Calculated properties

formula  space group  theory  remark  result
CrWSb4  I422  GGA-PBEsol  another spin order may be lower  total magnetic moment 2.15 μB per formula unit
CeOTe  P3m1  HSE  -  magnetic moment per formula unit 0.14 μB
LaLuAl2O6  R32  r²SCAN  -  total spin moment 0.00 μB/formula unit
Ta2RuCo2Ni3  Amm2  r2SCAN+rVV10  another spin order may be lower  total magnetic moment 1.73 μB/formula unit
PtSi  P213  r²SCAN  -  magnetic moment per formula unit 0.00 μB
DyGaO3  R3m  r²SCAN  4f moments left out  magnetic moment per formula unit 0.00 μB
Ni2GaPO6  Cmcm  PBE+U  -  net magnetic moment 0.00 μB per formula unit
FePt2Ni  P4/mmm  HSE  -  total magnetic moment 5.63 μB/formula unit
Ba3Sb2P4  P-1  r²SCAN  -  magnetic moment per formula unit 0.00 μB
RbNaV2O6  C2/c  r2SCAN+rVV10  -  net moment 0.00 μB per formula unit
PrCu2B2  Fmmm  GGA-PBEsol  another spin order may be lower  magnetic moment per formula unit 1.75 μB
Gd8Hf2CuSb5  I422  PBE+U  another spin order may be lower  net magnetic moment 62.98 μB per formula unit